Computed values

HSE06 with spin-orbit coupling run on BiGeLaO5 [#9] finished: fraction of the CBM spin texture along a single axis (HSE06) = 64 %, conduction-band-edge spin splitting calculated with HSE06 = 64 meV, HSE06 band gap including spin-orbit coupling = 3.22 eV, HSE06 VB-edge uniaxial spin fraction = 57 %, VB-edge spin splitting Δv from HSE06 = 10 meV, HSE06 Rashba coefficient αR at the CBM = 0.80 eV Å